DFT results

HSE gives In17GaMo3O36 [P1] a unit cell volume of 693.7 Å³ and a number of atoms in the cell of 57.
r²SCAN predicts that CoNiPd2Cu [I4mm, tetragonal] has a unit cell volume (Z = 2) of 126.5 Å³.
GGA-PBEsol predicts that FePtNi6 [P4/mmm, tetragonal] has a unit cell volume (8 atoms) of 89.20 Å³.
r²SCAN predicts that LiIrO3 [C2/m, monoclinic] has a unit cell volume (20 atoms) of 223.4 Å³.
MACE-MPA-0 (machine-learned potential) predicts that NbAl3 [Pm-3m] has a unit cell volume (Z = 1) of 63.63 Å³.
GGA-PBEsol gives GaB2As3 [P3m1, trigonal] a unit cell volume of 98.08 Å³ and a number of formula units Z of 1.
GGA-PBE gives BiCuOSe (bismuth copper oxyselenide) [P4/nmm, tetragonal] a unit cell volume of 142.3 Å³ and a number of formula units Z of 2.
HSE predicts that Li3Zn [Fm-3m, cubic] has a unit cell volume (Z = 4) of 266.9 Å³.
PET-OMat-S (machine-learned potential) gives Mg2Zn2S3Se [P4/mmm, tetragonal] a unit cell volume of 144.3 Å³ and a number of formula units Z of 1.
r2SCAN+D4 predicts that KNa2CdH5 [Immm, orthorhombic] has a unit cell volume of 260.6 Å³ and a number of formula units Z of 2.
r²SCAN predicts that CdZnO2 [Cm, monoclinic] has a unit cell volume of 202.2 Å³ and a number of atoms in the cell of 16.
SevenNet-l3i5+D3(BJ) (machine-learned potential) gives YSc3AlN5 [Imm2, orthorhombic] a unit cell volume (20 atoms) of 227.8 Å³.